Compound, Symmetry, Theory, Barycentre of the filled part of the Ga 4s band referenced to the valence band edge Ev [eV], Ga 4p orbital occupancy per atom, Te 5s orbital occupancy per atom, Barycentre of the filled part of the Te 5s band referenced to the valence band edge Ev [eV], Te 5p orbital occupancy per atom, Barycentre of the filled part of the Te 5p band referenced to the valence band edge Ev [eV]
orthorhombic CsPbGaTe₃, Cmcm, r2SCAN+rVV10, -6.82, 1.9, 1.7, -10.71, 4.5, -2.04